* Sc3Au4Zn (No. 123): DFT-r2SCAN unscreened intraband plasma energy 4.89 eV, lowest of the three principal unscreened plasma energies 4.29 eV, lowest-energy plasmon 11.96 eV, −ε′/ε″ (633 nm) 0.17, solar energy absorption of an opaque layer 39 %, visible light transmission (VLT) through a 10 nm film 33 %
* Pt3Au7 (No. 12): DFT-r2SCAN unscreened intraband plasma energy 5.95 eV, lowest of the three principal unscreened plasma energies 5.70 eV, lowest-energy plasmon 23.88 eV, −ε′/ε″ (633 nm) 0.51, solar energy absorption of an opaque layer 33 %, visible light transmission (VLT) through a 10 nm film 27 %
* RuPdAl2 (No. 123): DFT-r2SCAN unscreened intraband plasma energy 5.34 eV, lowest of the three principal unscreened plasma energies 4.41 eV, lowest-energy plasmon 20.46 eV, −ε′/ε″ (633 nm) 0.03, solar energy absorption of an opaque layer 47 %, visible light transmission (VLT) through a 10 nm film 33 %
* BaLa3Ru (Pmmm): DFT-r2SCAN unscreened intraband plasma energy 2.73 eV, lowest of the three principal unscreened plasma energies 2.20 eV, lowest-energy plasmon 9.29 eV, −ε′/ε″ (633 nm) 0.10, solar energy absorption of an opaque layer 44 %, visible light transmission (VLT) through a 10 nm film 29 %
* YAu3 (Pm-3n): DFT-r2SCAN unscreened intraband plasma energy 2.67 eV, lowest-energy plasmon 11.02 eV, solar energy absorption of an opaque layer 43 %, visible light transmission (VLT) through a 10 nm film 24 %, average interband contribution to Im(ε) in the 800–2500 nm range 44
* YScCu2Ge2 (No. 164): DFT-r2SCAN unscreened intraband plasma energy 3.01 eV, lowest of the three principal unscreened plasma energies 2.01 eV, lowest-energy plasmon 15.15 eV, −ε′/ε″ (633 nm) 0.09, solar energy absorption of an opaque layer 48 %, visible light transmission (VLT) through a 10 nm film 31 %
* InAs3 (No. 166): DFT-r2SCAN unscreened intraband plasma energy 2.61 eV, lowest of the three principal unscreened plasma energies 2.33 eV, lowest-energy plasmon 15.96 eV, solar energy absorption of an opaque layer 53 %, visible light transmission (VLT) through a 10 nm film 19 %, hyperbolic spectral bandwidth Δ(ħω) 0.00 eV
* MgFe5 (No. 216): DFT-r2SCAN unscreened intraband plasma energy 4.90 eV, lowest-energy plasmon 13.02 eV, −ε′/ε″ (633 nm) 0.09, solar energy absorption of an opaque layer 36 %, visible light transmission (VLT) through a 10 nm film 23 %, average interband contribution to Im(ε) in the 800–2500 nm range 36
* MgIn2Ga (No. 123): DFT-r2SCAN unscreened intraband plasma energy 9.04 eV, lowest of the three principal unscreened plasma energies 8.93 eV, lowest-energy plasmon 11.93 eV, −ε′/ε″ (633 nm) 2.0, solar energy absorption of an opaque layer 11 %, visible light transmission (VLT) through a 10 nm film 13 %
* CaRuGe2 (No. 11): DFT-r2SCAN unscreened intraband plasma energy 3.70 eV, lowest of the three principal unscreened plasma energies 2.92 eV, lowest-energy plasmon 16.21 eV, solar energy absorption of an opaque layer 50 %, visible light transmission (VLT) through a 10 nm film 31 %, hyperbolic spectral bandwidth Δ(ħω) 0.00 eV
* titanium(III) sulfide (Ti2S3) (No. 163): DFT-r2SCAN unscreened intraband plasma energy 2.50 eV, lowest of the three principal unscreened plasma energies 1.11 eV, lowest-energy plasmon 8.25 eV, solar energy absorption of an opaque layer 58 %, visible light transmission (VLT) through a 10 nm film 49 %, hyperbolic spectral bandwidth Δ(ħω) 0.00 eV
* Zr2PdGa3 (No. 194): DFT-r2SCAN unscreened intraband plasma energy 3.36 eV, lowest of the three principal unscreened plasma energies 2.93 eV, lowest-energy plasmon 16.25 eV, solar energy absorption of an opaque layer 45 %, visible light transmission (VLT) through a 10 nm film 24 %, hyperbolic spectral bandwidth Δ(ħω) 0.00 eV
* LuZn12 (No. 139): DFT-r2SCAN unscreened intraband plasma energy 5.98 eV, lowest of the three principal unscreened plasma energies 5.23 eV, lowest-energy plasmon 12.47 eV, solar energy absorption of an opaque layer 31 %, visible light transmission (VLT) through a 10 nm film 10 %, hyperbolic spectral bandwidth Δ(ħω) 0.00 eV
* YAuGa3 (No. 119): DFT-r2SCAN unscreened intraband plasma energy 4.47 eV, lowest of the three principal unscreened plasma energies 3.29 eV, lowest-energy plasmon 14.21 eV, interband absorption onset energy 0.33 eV, solar energy absorption of an opaque layer 40 %, visible light transmission (VLT) through a 10 nm film 16 %
* Sc6PdAs2S3 (C2/m): DFT-r2SCAN unscreened intraband plasma energy 2.64 eV, lowest of the three principal unscreened plasma energies 1.97 eV, lowest-energy plasmon 17.07 eV, solar energy absorption of an opaque layer 54 %, visible light transmission (VLT) through a 10 nm film 46 %, hyperbolic spectral bandwidth Δ(ħω) 0.00 eV
* ErCuIn (No. 189): DFT-r2SCAN unscreened intraband plasma energy 3.89 eV, lowest of the three principal unscreened plasma energies 2.55 eV, lowest-energy plasmon 13.48 eV, −ε′/ε″ (633 nm) 0.10, solar energy absorption of an opaque layer 42 %, visible light transmission (VLT) through a 10 nm film 25 %
* Pd4AuTe (No. 65): DFT-r2SCAN unscreened intraband plasma energy 4.95 eV, lowest of the three principal unscreened plasma energies 4.59 eV, −ε′/ε″ (633 nm) 0.34, solar energy absorption of an opaque layer 36 %, visible light transmission (VLT) through a 10 nm film 23 %, hyperbolic spectral bandwidth Δ(ħω) 0.00 eV
* LaRh4Ga6 (P-6m2): DFT-r2SCAN unscreened intraband plasma energy 4.29 eV, lowest of the three principal unscreened plasma energies 3.09 eV, lowest-energy plasmon 14.56 eV, −ε′/ε″ (633 nm) 0.32, solar energy absorption of an opaque layer 34 %, visible light transmission (VLT) through a 10 nm film 26 %
* BaGa2 (No. 74): DFT-r2SCAN unscreened intraband plasma energy 2.26 eV, lowest of the three principal unscreened plasma energies 1.87 eV, lowest-energy plasmon 11.27 eV, solar energy absorption of an opaque layer 43 %, visible light transmission (VLT) through a 10 nm film 15 %, hyperbolic spectral bandwidth Δ(ħω) 0.00 eV
* LaNiRh2 (No. 166): DFT-r2SCAN unscreened intraband plasma energy 3.03 eV, lowest of the three principal unscreened plasma energies 2.56 eV, lowest-energy plasmon 10.11 eV, −ε′/ε″ (633 nm) 0.33, solar energy absorption of an opaque layer 35 %, visible light transmission (VLT) through a 10 nm film 19 %
* Ni6ZnAl (No. 187): DFT-r2SCAN unscreened intraband plasma energy 4.22 eV, lowest of the three principal unscreened plasma energies 3.60 eV, lowest-energy plasmon 12.93 eV, −ε′/ε″ (633 nm) 0.58, solar energy absorption of an opaque layer 31 %, visible light transmission (VLT) through a 10 nm film 23 %
* In5Sn2Bi5 (No. 12): r2SCAN+rVV10 unscreened intraband plasma energy 5.92 eV, lowest of the three principal unscreened plasma energies 5.46 eV, lowest-energy plasmon 12.52 eV, −ε′/ε″ (633 nm) 1.2, solar energy absorption of an opaque layer 18 %, visible light transmission (VLT) through a 10 nm film 14 %
* Rh4PtB2 (No. 46): DFT-r2SCAN unscreened intraband plasma energy 3.59 eV, lowest of the three principal unscreened plasma energies 3.10 eV, lowest-energy plasmon 12.36 eV, −ε′/ε″ (633 nm) 0.55, solar energy absorption of an opaque layer 31 %, visible light transmission (VLT) through a 10 nm film 22 %
* La2Rh2Cu (No. 71): DFT-r2SCAN unscreened intraband plasma energy 3.91 eV, lowest of the three principal unscreened plasma energies 3.25 eV, lowest-energy plasmon 10.00 eV, solar energy absorption of an opaque layer 46 %, visible light transmission (VLT) through a 10 nm film 24 %, hyperbolic spectral bandwidth Δ(ħω) 0.00 eV
* BaCaZn (No. 129): r2SCAN+rVV10 unscreened intraband plasma energy 3.34 eV, lowest of the three principal unscreened plasma energies 2.71 eV, lowest-energy plasmon 8.12 eV, −ε′/ε″ (633 nm) 1.0, solar energy absorption of an opaque layer 37 %, visible light transmission (VLT) through a 10 nm film 46 %
* Hf3Ir2Au3 (No. 189): DFT-r2SCAN unscreened intraband plasma energy 3.60 eV, lowest of the three principal unscreened plasma energies 3.38 eV, lowest-energy plasmon 13.34 eV, −ε′/ε″ (633 nm) 0.13, solar energy absorption of an opaque layer 42 %, visible light transmission (VLT) through a 10 nm film 30 %
* ScRuGa5 (No. 123): DFT-r2SCAN unscreened intraband plasma energy 4.94 eV, lowest of the three principal unscreened plasma energies 4.72 eV, lowest-energy plasmon 15.02 eV, solar energy absorption of an opaque layer 42 %, visible light transmission (VLT) through a 10 nm film 25 %, hyperbolic spectral bandwidth Δ(ħω) 0.00 eV
* CaY4S4 (C2/m): DFT-r2SCAN unscreened intraband plasma energy 2.82 eV, lowest of the three principal unscreened plasma energies 2.45 eV, lowest-energy plasmon 12.66 eV, −ε′/ε″ (633 nm) 0.69, solar energy absorption of an opaque layer 47 %, visible light transmission (VLT) through a 10 nm film 54 %
* Hf2V3W (No. 166): DFT-r2SCAN unscreened intraband plasma energy 3.51 eV, lowest of the three principal unscreened plasma energies 3.39 eV, lowest-energy plasmon 19.61 eV, solar energy absorption of an opaque layer 38 %, visible light transmission (VLT) through a 10 nm film 12 %, hyperbolic spectral bandwidth Δ(ħω) 0.00 eV
* Sc5RhIr4 (No. 123): DFT-r2SCAN unscreened intraband plasma energy 3.46 eV, lowest of the three principal unscreened plasma energies 3.33 eV, lowest-energy plasmon 11.69 eV, −ε′/ε″ (633 nm) 0.78, solar energy absorption of an opaque layer 38 %, visible light transmission (VLT) through a 10 nm film 42 %
* CaRh3B2 (No. 191): DFT-r2SCAN unscreened intraband plasma energy 3.82 eV, lowest of the three principal unscreened plasma energies 3.40 eV, lowest-energy plasmon 10.17 eV, −ε′/ε″ (633 nm) 0.04, solar energy absorption of an opaque layer 48 %, visible light transmission (VLT) through a 10 nm film 30 %
* Ca2Ir4ZnAs3 (No. 115): DFT-r2SCAN unscreened intraband plasma energy 3.38 eV, lowest of the three principal unscreened plasma energies 2.87 eV, lowest-energy plasmon 18.74 eV, solar energy absorption of an opaque layer 45 %, visible light transmission (VLT) through a 10 nm film 26 %, hyperbolic spectral bandwidth Δ(ħω) 0.00 eV